Computed values

Q: What does HSE06+D3 give for C$_{28}$H$_{14}$S$_{2}$ (P-1)?
A: The a-axis lattice constant is 8.714 Å, the length of lattice vector b is 10.07 Å, the c is 11.63 Å, the ρ is 1.491 g/cm³ and the mean nearest-neighbour distance is 1.213 Å.